Calculated properties

[PBEsol+DMFT] BaPbTiNbO6 (I4/mmm): electronic heat capacity coefficient γ = 8.42 mJ/(mol K²)
[PBEsol+DMFT] Ni6SnSb (Fm-3m), 1 + 1 superlattice: electronic heat capacity coefficient γ = 11.872 mJ/(mol K²)
[DFT (r2SCAN)] AgPSe (Pnma): energy above hull = 62 meV/atom, cohesive energy = 3.01 eV/atom, states at Fermi level = 0.14 per eV per atom, unenhanced Sommerfeld coefficient = 0.96 mJ/(mol K²), density = 5.29 g/cm³
[r2SCAN+rVV10] IrBr2Cl2 (P2/m): energy above hull = 55 meV/atom, cohesive energy = 3.09 eV/atom, states at Fermi level = 0.57 per eV per atom, unenhanced Sommerfeld coefficient = 6.70 mJ/(mol K²), density = 5.76 g/cm³, formation energy with spin-orbit coupling = -0.473 eV/atom
[PET-OMAD-S (machine-learned potential)] β-MoNi4: mean linear thermal expansion coefficient at 300 K = 9.406 10⁻⁶/K, mean Grüneisen parameter at 300 K = 1.910, heat capacity at constant pressure at 300 K = 117.00 J/(mol K), entropy at 298.15 K = 138.95 J/(mol K)
[DFT (r2SCAN)] LaGaAl (Pnma): energy above hull = 77 meV/atom, cohesive energy = 4.07 eV/atom, states at Fermi level = 0.54 per eV per atom, unenhanced Sommerfeld coefficient = 3.81 mJ/(mol K²), density = 5.56 g/cm³
[DFT (r2SCAN)] SrZnPdF6 (P312): vibrational entropy (50 K) = 26.1 J/(mol K), vibrational entropy (100 K) = 80.1 J/(mol K), vibrational entropy (200 K) = 179.1 J/(mol K), vibrational entropy (298 K) = 254.7 J/(mol K), vibrational entropy (600 K) = 401.4 J/(mol K), vibrational entropy (1000 K) = 513.9 J/(mol K)
[PBEsol+DMFT] TiAgAl3 (P3m1), at 15 GPa: electronic heat capacity coefficient γ = 7.710 mJ/(mol K²)
[r2SCAN+U] sodium ferrite (NaFeO2) (P4_12_12): isochoric heat capacity (50 K) = 14.0 J/(mol K), isochoric heat capacity (100 K) = 36.8 J/(mol K), isochoric heat capacity (200 K) = 65.6 J/(mol K), isochoric heat capacity (298 K) = 79.2 J/(mol K), isochoric heat capacity (600 K) = 93.6 J/(mol K), isochoric heat capacity (1000 K) = 97.2 J/(mol K); vs experiment: NaFeO2 (phase not stated): heat capacity = 84.24 J/(mol K) (296.11 K)
[DFT (r2SCAN)] Zr4AuAs (P4/mcc): energy above hull = 61 meV/atom, cohesive energy = 5.54 eV/atom, states at Fermi level = 0.69 per eV per atom, unenhanced Sommerfeld coefficient = 9.78 mJ/(mol K²), density = 8.60 g/cm³, formation energy with spin-orbit coupling = -0.715 eV/atom
[PBEsol+DMFT] PdIn2Br4Cl2 (I4/mmm), uniaxially strained by -1.5% along [001]: electronic heat capacity coefficient γ = 2.529 mJ/(mol K²)
[DFT (r2SCAN)] Ba2Mg5Zn4 (C2/m): energy above hull = 54 meV/atom, cohesive energy = 1.79 eV/atom, states at Fermi level = 0.55 per eV per atom, unenhanced Sommerfeld coefficient = 14.2 mJ/(mol K²), density = 3.68 g/cm³
[PET-MAD, harmonic, on a structure that the potential relaxed and DFT didn't] SnMo2O5 (P21/c): ratio of the lowest phonon gap's upper edge to its lower (1 if there is no gap) by a learned potential = 1, zero-point energy by a learned potential = 62.0 meV per atom, vibrational entropy at 298 K by a learned potential = 160.0 J/(mol K)
[r2SCAN+rVV10] amorphous Zr35Al27Ti21Si17 oxide (remark: a learned potential made the glass): vibrational entropy at 300 K = 1.95 k_B per atom, zero-point energy = 81.7 meV/atom
[DFT (r2SCAN)] L21 LuAu2In: energy above hull = 10 meV/atom, cohesive energy = 4.12 eV/atom, states at Fermi level = 0.39 per eV per atom, unenhanced Sommerfeld coefficient = 3.72 mJ/(mol K²), density = 14.05 g/cm³, formation energy with spin-orbit coupling = -0.736 eV/atom
[DFT (r2SCAN)] Ti2W3As4 (Cm): energy above hull = 94 meV/atom, cohesive energy = 5.39 eV/atom, states at Fermi level = 0.31 per eV per atom, unenhanced Sommerfeld coefficient = 6.57 mJ/(mol K²), density = 10.23 g/cm³, formation energy with spin-orbit coupling = -0.398 eV/atom
[r2SCAN+rVV10] Ba4SbP2 (I-42d): energy above hull = 85 meV/atom, cohesive energy = 3.89 eV/atom, states at Fermi level = 1.00 per eV per atom, unenhanced Sommerfeld coefficient = 16.52 mJ/(mol K²), density = 4.90 g/cm³, formation energy with spin-orbit coupling = -1.214 eV/atom
[DFT (r2SCAN)] HfZr2C3 (P-3m1): isochoric heat capacity (50 K) = 12.6 J/(mol K), isochoric heat capacity (100 K) = 43.2 J/(mol K), isochoric heat capacity (200 K) = 87.6 J/(mol K), isochoric heat capacity (298 K) = 112.8 J/(mol K), isochoric heat capacity (600 K) = 138.6 J/(mol K), isochoric heat capacity (1000 K) = 145.2 J/(mol K)
[DFT (r2SCAN)] ZrVPd6 (P4/mmm): energy above hull = 6 meV/atom, cohesive energy = 4.93 eV/atom, states at Fermi level = 0.28 per eV per atom, unenhanced Sommerfeld coefficient = 5.20 mJ/(mol K²), density = 10.56 g/cm³
[r2SCAN+rVV10] Ba4AgAsI2 (P2/m): energy above hull = 65 meV/atom, cohesive energy = 3.54 eV/atom, states at Fermi level = 0.47 per eV per atom, unenhanced Sommerfeld coefficient = 8.96 mJ/(mol K²), density = 4.95 g/cm³, formation energy with spin-orbit coupling = -1.278 eV/atom
[r2SCAN+rVV10] a-AlSiON (20.9 at.% Al, 16.4 at.% Si, 59.5 at.% O and 3.1 at.% N) (remark: a learned potential made the glass): vibrational entropy at 300 K = 1.61 k_B per atom, zero-point energy = 97.8 meV/atom
[DFT (r2SCAN)] AgCu2PS4 (Pmn2_1): isochoric heat capacity (50 K) = 56.0 J/(mol K), isochoric heat capacity (100 K) = 105.6 J/(mol K), isochoric heat capacity (200 K) = 157.6 J/(mol K), isochoric heat capacity (298 K) = 177.6 J/(mol K), isochoric heat capacity (600 K) = 193.6 J/(mol K), isochoric heat capacity (1000 K) = 197.6 J/(mol K)
[r2SCAN+rVV10] CsLiPaTe4 (P2_1/m): energy above hull = 56 meV/atom, cohesive energy = 3.79 eV/atom, states at Fermi level = 0.16 per eV per atom, unenhanced Sommerfeld coefficient = 2.66 mJ/(mol K²), density = 6.17 g/cm³, formation energy with spin-orbit coupling = -1.052 eV/atom
[PBEsol+DMFT] RhCuO3 (C2/m), on the lattice of CoCuO3: electronic heat capacity coefficient γ = 11.275 mJ/(mol K²)